Computed values

At the r²SCANh level, Be16OTe8S7 (I-4) shows a unit cell volume of 1116 Å³, a number of atoms in the cell of 64 and a volume per atom of 17.44 Å³. According to LDA, rhombohedral Ba2Mg3Ge (No. 166) has a unit cell volume (hexagonal axes) of 501.8 Å³ and a number of atoms in the cell of 18. According to r²SCAN+D3(BJ), monoclinic Hf2TeSeH2I2 (No. 6) has a unit cell volume (Z = 1) of 174.0 Å³. According to rVV10, 1T-niobium ditelluride (No. 164) has a unit cell volume of 83.80 Å³, a number of formula units Z of 1 and a volume per atom of 27.93 Å³.